Computed values

With r²SCAN, we obtain for Rb2BiNpO6 (Fm-3m) a number of electrons in occupied 4p states per Rb atom of 5.9, a centroid of the occupied Rb 4p PDOS (E_VBM = 0) of -9.26 eV, a number of electrons in occupied 6s states per Bi atom of 1.8, a centroid of the occupied Bi 6s PDOS (E_VBM = 0) of -8.16 eV, a number of electrons in occupied 6p states per Bi atom of 1.2 and a centroid of the occupied Bi 6p PDOS (E_VBM = 0) of -3.82 eV.